Calculated properties

[HSE06 fit to orders, Monte Carlo] AgFe2GaTe4 (I-42m) (remark: classical, and 310 K with the quantum factor): antiferromagnetic ordering temperature T_N by HSE06 total-energy mapping = 207 K